Calculated properties

[r²SCAN] RbPdAu3C6N6 in P312: volume of the conventional unit cell (17 atoms) = 331.9 Å³
[r²SCAN] Heusler Pd2MnIn: volume of the conventional unit cell (Z = 4) = 259.2 Å³
[GGA-PBEsol] Ba2SrAg3In9 in Fmm2: volume of the conventional unit cell = 1609 Å³, number of formula units Z = 4
[GFN1-xTB (tight binding)] In2Ga5AlN8 in P3m1: volume of the conventional unit cell = 221.3 Å³, number of formula units Z = 1, volume per atom = 13.83 Å³
[GGA-PBE] Cs4PbSe3 in Cm: volume of the conventional unit cell (16 atoms) = 790.7 Å³
[r²SCAN] IrMn7 in Fm-3m (remark: doubtful): volume of the conventional unit cell = 482.2 Å³, number of formula units Z = 4
[WC] BaMgCu in P4/nmm (remark: doubtful: it relaxed to a cell whose proportions differ from the given one's by over 8%): volume of the conventional unit cell = 162.9 Å³, number of formula units Z = 2
[r2SCAN+rVV10] GeSiS3 in P21: volume of the conventional unit cell = 481.4 Å³, number of atoms in the cell = 20, volume per atom = 24.07 Å³
[GGA-PBE] stannic oxide in P6422: volume of the conventional unit cell = 209.3 Å³, number of atoms in the cell = 9, volume per atom = 23.26 Å³
[r²SCAN] SrMg5Al2 in Immm: volume of the conventional unit cell (Z = 2) = 400.8 Å³, volume per atom = 25.05 Å³
[GGA-PBEsol] tricalcium dinitride in P-3m1: volume of the conventional unit cell (Z = 1) = 84.28 Å³
[PET-OMat-S (machine-learned potential)] Ni5Au in P4/mmm: volume of the conventional unit cell = 72.17 Å³, number of atoms in the cell = 6
[LDA] collapsed tetragonal CaFe2As2 in I4/mmm: volume of the conventional unit cell = 153.5 Å³, number of atoms in the cell = 10
[r²SCAN] Hf2PoO6 in P-31m: volume of the conventional unit cell = 120.4 Å³, number of atoms in the cell = 9
[MACE-MPA-0 (machine-learned potential)] NaSrSnBiO6 in F-43m: volume of the conventional unit cell (40 atoms) = 573.7 Å³
[MACE-MPA-0 (machine-learned potential)] titanium(IV) selenide in I41/amd: volume of the conventional unit cell = 278.0 Å³, number of formula units Z = 4
[PET-OMAD-S+D3(BJ) (machine-learned potential)] TeSe5 in P2: volume of the conventional unit cell = 141.1 Å³, number of atoms in the cell = 6
[PBE+U] SrFe2Nb2O9 in Aea2: volume of the conventional unit cell (56 atoms) = 810.9 Å³
[GGA-PBEsol] MoWCoNi2Si4 in C2: volume of the conventional unit cell (Z = 4) = 495.8 Å³
[GGA-PBEsol] Li2AuAgCd4 in R3m: volume of the conventional unit cell (hexagonal axes, 24 atoms) = 423.5 Å³
[r²SCAN] Ca4Cu3Si in Pmm2: volume of the conventional unit cell = 191.8 Å³, number of formula units Z = 1
[PBE+D3(BJ)] NbSe2 in P63/mmc: volume of the conventional unit cell = 246.4 Å³, number of formula units Z = 4
[WC] CuAlSTe in Cc: volume of the conventional unit cell = 356.7 Å³, number of formula units Z = 4, volume per atom = 22.30 Å³
[rev-vdW-DF2] WMoSe4 in Cmm2: volume of the conventional unit cell (12 atoms) = 251.2 Å³